When lead bromochloride (PbBrCl) [#62] is calculated with r²SCAN+rVV10, the volume per atom is 27 A^3/atom.
We ran WC+SOC on hcp hafnium [#194] and found that its density of states within about 0.2 eV of the Fermi energy is 0.854 states/eV per atom and its average Fermi velocity is 3.300 10⁵ m/s.